compound & symmetry & theory & K0 [GPa] \\
\hline
tetragonal Ir₄CuAl₅ & P4/mmm, #123 & DFT-r2SCAN & 223 \\
monoclinic HfTi₂Te₄ & C2/m, #12 & r²SCAN+rVV10 & 56 \\
monoclinic CuMgP₂O₇ & C2, #5 & DFT-r2SCAN & 122 \\
hexagonal Y₁₀Sn₃Te₃ & P6̄2m, #189 & DFT-r2SCAN & 64 \\
monoclinic Co₃CrO₈ & Cc, #9 & r²SCAN+U & 161 \\
Cs3AuBr2 & I4/mmm & rev-vdW-DF2 & 11 \\
orthorhombic TiCu₂Ir & Pmm2, #25 & DFT-PBEsol & 196 \\
hexagonal HoPtIn & P6̄2m, #189 & DFT-r2SCAN & 113 \\